* orthorhombic titanium ruthenium antimonide (TiRuSb) (Pnma): r2SCAN meta-GGA mean interband ε″ (800–2500 nm) 24
* tetragonal Nb2RhPt intermetallic (I4/mmm), (001) slab, top layer 2 Nb, then RhPt: r2SCAN meta-GGA work function 4.75 eV
* Ba2MnZrS5 (Cmc21): r2SCAN+rVV10 pressure coefficient of the band gap dE_g/dP -52.3 meV/GPa, theoretical volume deformation potential of the band gap aV 2.56 eV, theoretical logarithmic volume derivative of the minimum direct bandgap 2.66 eV, logarithmic derivative of the magnetic moment with respect to volume 0.09, bulk modulus 48.9 GPa
* triclinic Ag6S2F3 (P-1): r2SCAN meta-GGA Ag–F nearest-neighbor distance 2.14 Å, Ag–S nearest-neighbor distance 2.40 Å
* ScZrMoO6 (P42nm): r2SCAN+U electron DOS effective mass 4.8 m_e, effective DOS Nc (T = 300 K) 2.6e+20 cm^-3, ΔE to next CB (same spin) 0.00 eV, effective hole mass 12 m_e, hole density-of-states effective mass 10 m_e, effective valence band density of states (300 K) 8e+20 cm^-3
* orthorhombic copper zinc selenide (CuZnSe2) (Pmn2_1): r2SCAN meta-GGA enthalpy of formation -0.48 eV atom⁻¹
* monoclinic MgAg2Ga2 intermetallic (C2/m): r2SCAN meta-GGA enthalpy of formation -0.03 eV atom⁻¹
* triclinic C12H28O4P2PtS4 (P-1): r2SCAN+rVV10 K0 10 GPa